4H-SiC [P63mc] | DFT (PBE) | unit cell volume (8 atoms): 84.50 Å³